Simulation summary

GGA-PBEsol run on baddeleyite-type HfO2, +2% isotropic strain within the (010) plane finished: energy relative to the unstrained cell = 7.696 meV/atom, mean in-plane stress, positive in tension = 5.925 GPa
AM05 run on stannite SnCdCu2S4 (I-42m, #121), -0.5% uniaxial strain parallel to [110] finished: energy relative to the unstrained cell = 0.139 meV/atom, uniaxial stress, positive in tension = -0.410 GPa
PET-OMat-S (machine-learned potential) run on orthorhombic Pb3O4 (Pbam, #55), +1.5% isotropic strain within the (100) plane finished: energy relative to the unstrained cell = 2.920 meV/atom, mean in-plane stress, positive in tension = 1.680 GPa
r²SCAN run on delafossite AgInO2 (R-3m), -3% uniaxial strain along [11-20] finished: energy relative to the unstrained cell = 6.195 meV/atom, uniaxial stress, positive in tension = -4.555 GPa
HSE run on hexagonal Ni5Pt (P-6m2, #187), +1.5% isotropic strain within the (0001) plane (remark: doubtful) finished: energy relative to the unstrained cell = 3.718 meV/atom, mean in-plane stress, positive in tension = 5.194 GPa
MACE-MPA-0 (machine-learned potential) run on MgZn2O3 (P-3m1), +1.6% biaxial strain in the (0001) plane finished: energy relative to the unstrained cell = 5.206 meV/atom, mean in-plane stress, positive in tension = 5.063 GPa
GGA-PBEsol run on orthorhombic PtCs2Cl2Br2 (Pmm2, #25), -2% isotropic strain within the (001) plane finished: energy relative to the unstrained cell = 2.294 meV/atom, mean in-plane stress, positive in tension = -0.497 GPa
PET-OMAD-S (machine-learned potential) run on TaW3 (Immm), +3% biaxial strain in the (100) plane, other dimensions held finished: energy relative to the unstrained cell = 50.69 meV/atom, mean in-plane stress, positive in tension = 15.93 GPa
PET-OMAD-S (machine-learned potential) run on Sr3Ag2Mg2P4 (P-3m1), +2% biaxial strain in the (10-10) plane finished: energy relative to the unstrained cell = 6.094 meV/atom, mean in-plane stress, positive in tension = 2.095 GPa
GGA-PBEsol run on trigonal Zn6STe5 (P3m1, #156), -1.5% isotropic strain within the (10-10) plane finished: energy relative to the unstrained cell = 3.890 meV/atom, mean in-plane stress, positive in tension = -1.497 GPa
MACE-MPA-0 (machine-learned potential) run on NbW4Mo (C2/m), -3% uniaxial strain along [010] finished: energy relative to the unstrained cell = 15.19 meV/atom, uniaxial stress, positive in tension = -9.942 GPa
MS0 run on InGaAl4P6 (P3m1), -2% biaxial strain in the (0001) plane finished: energy relative to the unstrained cell = 10.19 meV/atom, mean in-plane stress, positive in tension = -4.076 GPa
GGA-PBEsol run on MgCdZnS3 (P3m1), -3.6% biaxial strain in the (0001) plane, other dimensions held finished: energy relative to the unstrained cell = 28.82 meV/atom, mean in-plane stress, positive in tension = -5.963 GPa
rVV10 run on monoclinic Mo3S3Se2Te (Cm, #8), +0.75% isotropic strain within the (001) plane finished: energy relative to the unstrained cell = 1.448 meV/atom, mean in-plane stress, positive in tension = 1.475 GPa
MS2 run on cubic VAlO4 (F-43m, #216), -1% isotropic strain within the (001) plane finished: energy relative to the unstrained cell = 1.040 meV/atom, mean in-plane stress, positive in tension = -0.767 GPa
PET-MAD-S 1.6 (machine-learned potential) run on orthorhombic AlIn2Cd3 (Cmmm, #65), -1.2% isotropic strain within the (001) plane finished: energy relative to the unstrained cell = 0.857 meV/atom, mean in-plane stress, positive in tension = -0.502 GPa